Crystal & Space group & Functional & Result \\
\hline
monoclinic UO$_{2}$(C$_{2}$O$_{4}$)·3H$_{2}$O & P2$_{1}$/c & r2SCAN+rVV10 & field gradient Vzz (U) 106 ×10²¹ V/m²; field gradient's asymmetry (U) 0.11 \\
monoclinic C$_{12}$H$_{8}$Br$_{2}$S & Pc & r2SCAN+rVV10 & field gradient Vzz (S) 18.3 ×10²¹ V/m²; field gradient's asymmetry (S) 0.70; quadrupole coupling size (S) 30.7 MHz; highest NQR line (S) 16.6 MHz \\
monoclinic Cl$_{2}$INY$_{2}$ & C2/m & r2SCAN+rVV10 & field gradient Vzz (N) 1.90 ×10²¹ V/m²; field gradient's asymmetry (N) 0.49; quadrupole coupling size (N) 0.940 MHz; highest NQR line (N) 0.821 MHz; field gradient Vzz (I) 18.0 ×10²¹ V/m²; field gradient's asymmetry (I) 0.33 \\
monoclinic HPRbS$_{3}$ & C2/m & r2SCAN & field gradient Vzz (H) 0.36 ×10²¹ V/m²; field gradient's asymmetry (H) 0.32; quadrupole coupling size (H) 0.025 MHz; highest NQR line (H) 0.021 MHz \\